Simulation summary

compound & space group & theory & result \\
\hline
β-GaS & - & r2SCAN+rVV10 & volume of the unit cell (8 atoms) 172.2 Å³; volume per atom 21.53 Å³ \\
hexagonal WSTe & P-6m2, #187 & optB88-vdW & unit-cell volume 134.5 Å³; number of atoms in the cell 6 \\
cubic La3ZrPd12 & Im-3m, #229 & r2SCAN & unit cell volume 572.5 Å³; number of formula units Z 2 \\
tetragonal Ti5Tc4Cu & P4/mmm, #123 & r2SCAN & unit cell volume 147.2 Å³; number of formula units Z 1 \\
orthorhombic Y4Ni3Rh & Pmm2, #25 & r2SCAN & unit cell volume (8 atoms) 163.3 Å³; volume per atom 20.41 Å³ \\
orthorhombic ScNi4In & Cmmm, #65 & PBEsol & unit cell volume (Z = 2) 169.0 Å³ \\
CdP2 & Pna21 & r2SCAN+rVV10 & unit cell volume (Z = 4) 277.1 Å³; volume per atom 23.09 Å³ \\
cubic MgIr2In & Fm-3m, #225 & PBEsol & unit cell volume 249.2 Å³; number of formula units Z 4 \\